1. Ba2AgAu3Sb4 in P-4m2: r2SCAN+rVV10 spectral reflectance R(λ) at 450 nm 49 %, spectral reflectance R(λ) at 550 nm 45 %, spectral reflectance R(λ) at 633 nm 43 %, spectral reflectance R(λ) at 650 nm 43 %
2. CrAl<sub>2</sub> in Pnma, #62: r2SCAN meta-GGA spectral reflectance R(λ) at 450 nm 53 %, spectral reflectance R(λ) at 550 nm 56 %, spectral reflectance R(λ) at 633 nm 59 %, spectral reflectance R(λ) at 650 nm 60 %
3. Mo<sub>2</sub>GeB in P6<sub>3</sub>/mmc, #194: r2SCAN meta-GGA spectral reflectance R(λ) at 450 nm 43 %, spectral reflectance R(λ) at 550 nm 48 %, spectral reflectance R(λ) at 633 nm 56 %, spectral reflectance R(λ) at 650 nm 57 %
4. AgGa<sub>8</sub>Al<sub>5</sub> in I-4, #82: r2SCAN meta-GGA spectral reflectance R(λ) at 450 nm 80 %, spectral reflectance R(λ) at 550 nm 79 %, spectral reflectance R(λ) at 633 nm 78 %, spectral reflectance R(λ) at 650 nm 78 %
5. ZnInGa<sub>5</sub> in P4/mmm, #123: r2SCAN meta-GGA spectral reflectance R(λ) at 450 nm 85 %, spectral reflectance R(λ) at 550 nm 87 %, spectral reflectance R(λ) at 633 nm 88 %, spectral reflectance R(λ) at 650 nm 88 %
6. AgAuAl in P-6m2, #187: r2SCAN meta-GGA spectral reflectance R(λ) at 450 nm 69 %, spectral reflectance R(λ) at 550 nm 71 %, spectral reflectance R(λ) at 633 nm 67 %, spectral reflectance R(λ) at 650 nm 66 %
7. LaPdAsO in P4/nmm, #129: r2SCAN meta-GGA spectral reflectance R(λ) at 450 nm 35 %, spectral reflectance R(λ) at 550 nm 33 %, spectral reflectance R(λ) at 633 nm 20 %, spectral reflectance R(λ) at 650 nm 17 %
8. silver(II,III) oxide in P2<sub>1</sub>/c, #14: r2SCAN meta-GGA spectral reflectance R(λ) at 450 nm 48 %, spectral reflectance R(λ) at 550 nm 39 %, spectral reflectance R(λ) at 633 nm 39 %, spectral reflectance R(λ) at 650 nm 39 %
9. Mg<sub>4</sub>In<sub>2</sub>Ga in Cmcm, #63: r2SCAN meta-GGA spectral reflectance R(λ) at 450 nm 80 %, spectral reflectance R(λ) at 550 nm 77 %, spectral reflectance R(λ) at 633 nm 77 %, spectral reflectance R(λ) at 650 nm 77 %
10. ZnAl<sub>6</sub> in Cmcm, #63: r2SCAN meta-GGA spectral reflectance R(λ) at 450 nm 91 %, spectral reflectance R(λ) at 550 nm 91 %, spectral reflectance R(λ) at 633 nm 91 %, spectral reflectance R(λ) at 650 nm 91 %
11. Hf<sub>2</sub>NiGe<sub>2</sub> in C2/m, #12: r2SCAN meta-GGA spectral reflectance R(λ) at 450 nm 44 %, spectral reflectance R(λ) at 550 nm 50 %, spectral reflectance R(λ) at 633 nm 50 %, spectral reflectance R(λ) at 650 nm 50 %
12. AgZn3 in Pmm2: r2SCAN meta-GGA spectral reflectance R(λ) at 450 nm 75 %, spectral reflectance R(λ) at 550 nm 69 %, spectral reflectance R(λ) at 633 nm 63 %, spectral reflectance R(λ) at 650 nm 62 %
13. Sr<sub>2</sub>AgAu in Pmc2<sub>1</sub>, #26: r2SCAN meta-GGA spectral reflectance R(λ) at 450 nm 51 %, spectral reflectance R(λ) at 550 nm 56 %, spectral reflectance R(λ) at 633 nm 60 %, spectral reflectance R(λ) at 650 nm 61 %
14. Sc<sub>4</sub>AlGeN<sub>2</sub> in P-6m2, #187: r2SCAN meta-GGA spectral reflectance R(λ) at 450 nm 49 %, spectral reflectance R(λ) at 550 nm 47 %, spectral reflectance R(λ) at 633 nm 50 %, spectral reflectance R(λ) at 650 nm 52 %
15. La<sub>3</sub>NbSb<sub>5</sub> in P6<sub>3</sub>/mcm, #193: r2SCAN+rVV10 spectral reflectance R(λ) at 450 nm 46 %, spectral reflectance R(λ) at 550 nm 49 %, spectral reflectance R(λ) at 633 nm 51 %, spectral reflectance R(λ) at 650 nm 52 %
16. HfCu<sub>2</sub>P<sub>2</sub> in P-3m1, #164: r2SCAN meta-GGA spectral reflectance R(λ) at 450 nm 45 %, spectral reflectance R(λ) at 550 nm 43 %, spectral reflectance R(λ) at 633 nm 42 %, spectral reflectance R(λ) at 650 nm 42 %